First-principles data

Compound; Method; Remark; Result
glassy Al0.46Ba0.2Mg0.19Si0.15O1.073N0.204; r2SCAN+rVV10; a learned potential made the glass; "harmonic heat capacity (100 K) 0.214 J/(g K); harmonic heat capacity (150 K) 0.331 J/(g K); harmonic heat capacity (200 K) 0.428 J/(g K); harmonic heat capacity (250 K) 0.506 J/(g K); harmonic heat capacity (300 K) 0.567 J/(g K); harmonic heat capacity (400 K) 0.651 J/(g K)"
a-Ta76Mo19Ni5; DFT-r2SCAN; "a learned potential made the glass; some cells are partly ordered"; "harmonic heat capacity (100 K) 0.115 J/(g K); harmonic heat capacity (150 K) 0.135 J/(g K); harmonic heat capacity (200 K) 0.144 J/(g K); harmonic heat capacity (250 K) 0.149 J/(g K); harmonic heat capacity (300 K) 0.151 J/(g K); harmonic heat capacity (400 K) 0.154 J/(g K)"
a-Co70Hf15Si15; DFT-r2SCAN; a learned potential made the glass; "harmonic heat capacity (100 K) 0.189 J/(g K); harmonic heat capacity (150 K) 0.252 J/(g K); harmonic heat capacity (200 K) 0.285 J/(g K); harmonic heat capacity (250 K) 0.304 J/(g K); harmonic heat capacity (300 K) 0.316 J/(g K); harmonic heat capacity (400 K) 0.328 J/(g K)"
glassy 49.1Ta2O5–26.3Nb2O5–24.6GeO2 (mol%); r2SCAN+rVV10; a learned potential made the glass; "harmonic heat capacity (500 K) 0.420 J/(g K); harmonic heat capacity (600 K) 0.436 J/(g K)"
glassy 47.2In2O3–42.5ZnO–10.2Ga2O3 (mol%); r2SCAN+rVV10; a learned potential made the glass; "harmonic heat capacity (500 K) 0.458 J/(g K); harmonic heat capacity (600 K) 0.470 J/(g K)"
amorphous Sc49Zr30Hf21 oxide; r2SCAN+rVV10; a learned potential made the glass; "harmonic heat capacity (100 K) 0.171 J/(g K); harmonic heat capacity (150 K) 0.274 J/(g K); harmonic heat capacity (200 K) 0.354 J/(g K); harmonic heat capacity (250 K) 0.413 J/(g K); harmonic heat capacity (300 K) 0.455 J/(g K); harmonic heat capacity (400 K) 0.507 J/(g K)"
glassy 42.1SiO2–18.4Al2O3–13.2B2O3–26.3ZnO (mol%); r2SCAN+rVV10; a learned potential made the glass; "harmonic heat capacity (100 K) 0.265 J/(g K); harmonic heat capacity (150 K) 0.404 J/(g K); harmonic heat capacity (200 K) 0.520 J/(g K); harmonic heat capacity (250 K) 0.618 J/(g K); harmonic heat capacity (300 K) 0.698 J/(g K); harmonic heat capacity (400 K) 0.818 J/(g K)"
glassy 89SiO2–11MgO (mol%); r2SCAN+rVV10; a learned potential made the glass; "harmonic heat capacity (500 K) 0.980 J/(g K); harmonic heat capacity (600 K) 1.04 J/(g K)"
amorphous Zr54Hf38Lu8 oxide; r2SCAN+rVV10; a learned potential made the glass; "harmonic heat capacity (100 K) 0.140 J/(g K); harmonic heat capacity (150 K) 0.215 J/(g K); harmonic heat capacity (200 K) 0.273 J/(g K); harmonic heat capacity (250 K) 0.316 J/(g K); harmonic heat capacity (300 K) 0.347 J/(g K); harmonic heat capacity (400 K) 0.386 J/(g K)"
glassy 63HfO2–37SiO2 (mol%); r2SCAN+rVV10; a learned potential made the glass; "harmonic heat capacity (500 K) 0.411 J/(g K); harmonic heat capacity (600 K) 0.430 J/(g K)"
a-Fe72Co18B10; DFT-r2SCAN; a learned potential made the glass; "harmonic heat capacity (500 K) 0.460 J/(g K); harmonic heat capacity (600 K) 0.466 J/(g K)"
amorphous Sb28Te72; r2SCAN+rVV10; a learned potential made the glass; "harmonic heat capacity (500 K) 0.196 J/(g K); harmonic heat capacity (600 K) 0.197 J/(g K)"
amorphous In72Si22Ge6 oxide; r2SCAN+rVV10; a learned potential made the glass; "harmonic heat capacity (500 K) 0.484 J/(g K); harmonic heat capacity (600 K) 0.502 J/(g K)"
a-Si–La–O–N (32.5 at.% Si, 6.7 at.% La, 32.2 at.% O and 28.6 at.% N); r2SCAN+rVV10; a learned potential made the glass; "harmonic heat capacity (500 K) 0.722 J/(g K); harmonic heat capacity (600 K) 0.768 J/(g K)"
a-W62B38; DFT-r2SCAN; a learned potential made the glass; "harmonic heat capacity (500 K) 0.194 J/(g K); harmonic heat capacity (600 K) 0.198 J/(g K)"
amorphous Al39Si31Hf21Zr9 oxynitride with 44% N; r2SCAN+rVV10; a learned potential made the glass; "harmonic heat capacity (100 K) 0.153 J/(g K); harmonic heat capacity (150 K) 0.251 J/(g K); harmonic heat capacity (200 K) 0.336 J/(g K); harmonic heat capacity (250 K) 0.405 J/(g K); harmonic heat capacity (300 K) 0.461 J/(g K); harmonic heat capacity (400 K) 0.540 J/(g K)"